Simulation summary

| Compound | Symmetry | Theory | Effective static dielectric constant seen by a point charge |
|---|---|---|---|
| LaWN3 | C2/c | r²SCAN | 17.6 |